crystal  space group  method  volume-specific absorption cross-section σ_abs/V of a small sphere in H₂O (400–700 nm) [μm²/μm³]  volume-specific absorption cross-section σ_abs/V of a small sphere in H₂O (700–1350 nm) [μm²/μm³]
Sc4Ru5In  P4/mmm  r2SCAN  16  8.2